r2SCAN predicts that the (001) facet of VGe2O6 (C2/c, monoclinic) (7.8 Å thick film) has a specific surface energy of 1.4 J/m2.
r2SCAN gives the (4-3-11) facet of Th3Pt4 (R-3, rhombohedral) a specific surface energy of 1.3 J/m2.
r2SCAN+U gives the (311) surface of MgFe2O4 (Fd-3m) (remark: may be polar) a specific surface energy of 1.5 J/m2.
r2SCAN+rVV10 gives the (001) surface of La6OsI10 (P-1) (ending in I over I and I) a specific surface energy of 0.2 J/m2.
PBEsol predicts that the (110) facet of Ir3ZnGa2 (P4/mmm, tetragonal) (6.4 Å thick film) has a specific surface energy of 1.9 J/m2.
r2SCAN+rVV10 predicts that the (100) surface of LaNd3Ag4Cl16 (P-4) has a specific surface energy of 0.4 J/m2.
r2SCAN predicts that the (11-23) facet of Fe8Sn (R-3, rhombohedral) has a specific surface energy of 2.1 J/m2.
r2SCAN predicts that the (102) facet of Sr4AgHgSnSb (P4/mmm, tetragonal) has a specific surface energy of 0.6 J/m2.
r2SCAN+rVV10 gives the (10-17) facet of Th2CN (R-3m, rhombohedral) a specific surface energy of 1.4 J/m2.
r2SCAN+rVV10 gives the (013) facet of Ba2ZnS3 (Pnma, orthorhombic) (Zn termination above Ba) a specific surface energy of 0.5 J/m2.
r2SCAN predicts that the (101) facet of TiNbRh2 (I4/mmm, tetragonal) has a specific surface energy of 2.3 J/m2.
r2SCAN+U predicts that the (100) facet of BaV3O8 (P2_1/m, monoclinic) (2 O termination above O) has a specific surface energy of 0.7 J/m2.
r2SCAN predicts that the (10-10) surface of MnFe8 (R-3) has a specific surface energy of 2.3 J/m2.
r2SCAN gives the (100) facet of ordered Ta0.125Nb0.875 (I4/mmm, tetragonal) (6.9 Å thick film) a specific surface energy of 2.3 J/m2.
r2SCAN gives the (010) facet of LaSiAs3 (Pna2_1, orthorhombic) (As termination above Si2As) a specific surface energy of 0.7 J/m2.
r2SCAN+rVV10 gives the (114) surface of FeCd3In8Sn4As16 (I-4m2) a specific surface energy of 0.7 J/m2.
r2SCAN+rVV10 gives the (0001) surface of Ti2CBi (P63/mmc) a specific surface energy of 1.0 J/m2.
r2SCAN+rVV10 gives the (100) surface of Sc2ZnAl (Fm-3m) a specific surface energy of 1.8 J/m2.
r2SCAN predicts that the (150) facet of ThNi2RuBe2 (Cmmm, orthorhombic) (spin polarisation off) has a specific surface energy of 2.2 J/m2.
r2SCAN gives the (010) facet of BaAu (Cmcm, orthorhombic) a specific surface energy of 0.4 J/m2.
MACE-MPA-0 (machine-learned potential) predicts that the (101) surface of Ti2Ru3Al (P4/mmm) (8.6 Å film) has a specific surface energy of 2.9 J/m2.
r2SCAN predicts that the (107) facet of ZnPt4S5 (I-4m2, tetragonal) (remark: may be polar) has a specific surface energy of 1.0 J/m2.
HSEsol predicts that the (110) facet of Sc2TiZn3 (P4/mmm, tetragonal) (4.6 Å thick film) (remark: doubtful: it includes the strain energy of another functional's geometry) has a specific surface energy of 1.7 J/m2.
PBEsol gives the (211) facet of Nb2CoOsSn2 (I-42d, tetragonal) (spin polarisation off) a specific surface energy of 2.1 J/m2.
r2SCAN gives the (100) surface of In2Mo3O12 (Pbcn) (ending in O over O and MoO) a specific surface energy of 0.4 J/m2.
r2SCAN gives the (11-20) facet of Rb3Mo2N5 (R-3c, rhombohedral) a specific surface energy of 0.8 J/m2.
r2SCAN predicts that the (0001) surface of ScTaN2 (P63/mmc) has a specific surface energy of 3.2 J/m2.
r2SCAN+U gives the (100) facet of monoclinic tungsten dioxide a specific surface energy of 1.6 J/m2.
r2SCAN gives the (001) facet of Cu3FeS4 (I-42m, tetragonal) (a half layer of Cu termination above 2 S) a specific surface energy of 0.6 J/m2.
r2SCAN predicts that the (110) surface of MnAl6 (Cmcm) (ending in Al over 2 Al) has a specific surface energy of 1.3 J/m2.
PET-MAD-S 1.6 (machine-learned potential) gives the (110) facet of MgLaCuZn (F-43m, cubic) (7.3 Å thick film) a specific surface energy of 0.9 J/m2.
r2SCAN gives the (110) facet of ScNi4As2 (P4_2/mnm, tetragonal) (spin polarisation off) a specific surface energy of 1.5 J/m2.